DFT results

GaInSSe₃Zn (space group P1)
functional: r²SCAN
remark: signs depend on the cell's orientation
second-order non-linear optical coefficient d14: 28.9 pm/V
second-order non-linear optical coefficient d32: -3.13 pm/V
second-order non-linear optical coefficient d31: 2.63 pm/V
second-order non-linear optical coefficient d12: 2.54 pm/V
second-order non-linear optical coefficient d13: -2.01 pm/V
second-order non-linear optical coefficient d11: -1.58 pm/V

Bi₁₂O₂₀Sn (space group I23)
functional: r²SCAN
remark: signs depend on the cell's orientation
second-order non-linear optical coefficient d14: -3.08 pm/V

wittichenite-type Cu₃S₃Sb
functional: r²SCAN
remark: signs depend on the cell's orientation
second-order non-linear optical coefficient d14: -14.4 pm/V

Ba4OBr6 (space group P63mc)
functional: r²SCAN
remark: signs depend on the cell's orientation
second-order non-linear optical coefficient d31: 0.28 pm/V
second-order non-linear optical coefficient d33: -0.17 pm/V

OSeZr (space group P2₁3)
functional: r²SCAN
remark: signs depend on the cell's orientation
second-order non-linear optical coefficient d14: 37.1 pm/V

Bi₆O₁₆S₂Zn (space group C2)
functional: r²SCAN
remark: signs depend on the cell's orientation
second-order non-linear optical coefficient d23: -1.17 pm/V
second-order non-linear optical coefficient d22: -0.99 pm/V
second-order non-linear optical coefficient d16: 0.86 pm/V
second-order non-linear optical coefficient d14: 0.28 pm/V

AlInSe₂Te₂Zn (space group P1)
functional: r²SCAN
remark: signs depend on the cell's orientation
second-order non-linear optical coefficient d14: -47.2 pm/V
second-order non-linear optical coefficient d32: 9.59 pm/V
second-order non-linear optical coefficient d23: -8.60 pm/V
second-order non-linear optical coefficient d11: -7.15 pm/V
second-order non-linear optical coefficient d31: -6.98 pm/V
second-order non-linear optical coefficient d22: -6.19 pm/V

Ca₄Fe₃H₂₂Mg₄ (space group P4̄3m)
functional: r²SCAN
remark: signs depend on the cell's orientation
second-order non-linear optical coefficient d14: -3.74 pm/V